Simulation summary

[r²SCAN+rVV10 shifted to the HSE06 gap] Br6 K1 La1 Pu1 in No. 163: calculated absorption threshold measured from the band-gap energy = 0.01 eV, direct absorption edge (α = 10 μm⁻¹) = 1.59 eV, direct absorption coefficient at 589 nm = 12 per μm, ideal solar cell efficiency for a 0.5 μm thick absorber with direct absorption only = 29.9 %
[r²SCAN+rVV10 shifted to the HSE06 gap] Hf1 Ni1 S3 Sn1 in No. 63: calculated absorption threshold measured from the band-gap energy = 0.04 eV, direct absorption edge (α = 10 μm⁻¹) = 1.74 eV, direct absorption coefficient at 589 nm = 24 per μm, ideal solar cell efficiency for a 0.5 μm thick absorber with direct absorption only = 13.6 %
[r²SCAN shifted to the HSE06 gap] Ba2SrWN4 in Pmn21: calculated absorption threshold measured from the band-gap energy = 0.61 eV, direct absorption edge (α = 10 μm⁻¹) = 3.42 eV, direct absorption coefficient at 589 nm = 0.00 per μm, ideal solar cell efficiency for a 0.5 μm thick absorber with direct absorption only = 3.8 %
[r²SCAN+rVV10 shifted to the HSE06 gap] BaTe2 in I4/mcm: calculated absorption threshold measured from the band-gap energy = 0.89 eV, direct absorption edge (α = 10 μm⁻¹) = 2.33 eV, direct absorption coefficient at 589 nm = 1.7 per μm, ideal solar cell efficiency for a 0.5 μm thick absorber with direct absorption only = 10.4 %
[r²SCAN+rVV10 shifted to the HSE06 gap] Au1 Ba1 Bi1 Se3 in No. 11: calculated absorption threshold measured from the band-gap energy = 0.15 eV, direct absorption edge (α = 10 μm⁻¹) = 2.75 eV, direct absorption coefficient at 589 nm = 4.6 per μm, ideal solar cell efficiency for a 0.5 μm thick absorber with direct absorption only = 24.9 %
[r²SCAN+rVV10 shifted to the HSE06 gap] Ag1 P1 Se4 in No. 15: calculated absorption threshold measured from the band-gap energy = 0.57 eV, direct absorption edge (α = 10 μm⁻¹) = 2.53 eV, direct absorption coefficient at 589 nm = 3.3 per μm, ideal solar cell efficiency for a 0.5 μm thick absorber with direct absorption only = 20.7 %
[r²SCAN shifted to the HSE06 gap] GdSb2O4I in P4/mmm: calculated absorption threshold measured from the band-gap energy = 0.63 eV, direct absorption edge (α = 10 μm⁻¹) = 2.65 eV, direct absorption coefficient at 589 nm = 2.2 per μm, ideal solar cell efficiency for a 0.5 μm thick absorber with direct absorption only = 13.6 %
[r²SCAN+rVV10 shifted to the HSE06 gap] Ag1 Cl6 H1 Rb2 in No. 14: calculated absorption threshold measured from the band-gap energy = 0.01 eV, direct absorption edge (α = 10 μm⁻¹) = 2.10 eV, direct absorption coefficient at 589 nm = 10 per μm, ideal solar cell efficiency for a 0.5 μm thick absorber with direct absorption only = 22.7 %
[r²SCAN shifted to the HSE06 gap] Ag2 H1 Na3 O14 P4 in No. 2: calculated absorption threshold measured from the band-gap energy = 0.02 eV, direct absorption edge (α = 10 μm⁻¹) = 2.42 eV, direct absorption coefficient at 589 nm = 0.00 per μm, ideal solar cell efficiency for a 0.5 μm thick absorber with direct absorption only = 9.0 %
[r²SCAN+rVV10 shifted to the HSE06 gap] C11H10MoNO4Pt in No. 2: calculated absorption threshold measured from the band-gap energy = 0.02 eV, direct absorption edge (α = 10 μm⁻¹) = 2.55 eV, direct absorption coefficient at 589 nm = 0.00 per μm, ideal solar cell efficiency for a 0.5 μm thick absorber with direct absorption only = 12.8 %
[r²SCAN+U+rVV10 shifted to the HSE06 gap] Br6 Na2 Tl1 V1 in No. 1: calculated absorption threshold measured from the band-gap energy = 0.09 eV, direct absorption edge (α = 10 μm⁻¹) = 3.60 eV, direct absorption coefficient at 589 nm = 0.00 per μm, ideal solar cell efficiency for a 0.5 μm thick absorber with direct absorption only = 15.5 %
[r²SCAN+rVV10 shifted to the HSE06 gap] As2 Cs1 Li1 Si1 in No. 67: calculated absorption threshold measured from the band-gap energy = 0.48 eV, direct absorption edge (α = 10 μm⁻¹) = 2.41 eV, direct absorption coefficient at 589 nm = 1.6 per μm, ideal solar cell efficiency for a 0.5 μm thick absorber with direct absorption only = 21.9 %
[r²SCAN shifted to the HSE06 gap] Cu3 La1 Se3 in No. 148: calculated absorption threshold measured from the band-gap energy = 0.44 eV, direct absorption edge (α = 10 μm⁻¹) = 2.49 eV, direct absorption coefficient at 589 nm = 0.44 per μm, ideal solar cell efficiency for a 0.5 μm thick absorber with direct absorption only = 15.2 %
[r²SCAN+rVV10 shifted to the HSE06 gap] Ca4SbBr5 in C2/m: calculated absorption threshold measured from the band-gap energy = 0.05 eV, direct absorption edge (α = 10 μm⁻¹) = 3.44 eV, direct absorption coefficient at 589 nm = 3.8 per μm, ideal solar cell efficiency for a 0.5 μm thick absorber with direct absorption only = 20.2 %
[r²SCAN+rVV10 shifted to the HSE06 gap] Cl1 N1 Ra2 in No. 166: calculated absorption threshold measured from the band-gap energy = 0.93 eV, direct absorption edge (α = 10 μm⁻¹) = 3.00 eV, direct absorption coefficient at 589 nm = 0.26 per μm, ideal solar cell efficiency for a 0.5 μm thick absorber with direct absorption only = 10.8 %
[r²SCAN+rVV10 shifted to the HSE06 gap] F4 O1 Os1 in No. 14: calculated absorption threshold measured from the band-gap energy = 0.02 eV, direct absorption coefficient at 589 nm = 0.00 per μm, ideal solar cell efficiency for a 0.5 μm thick absorber with direct absorption only = 9.9 %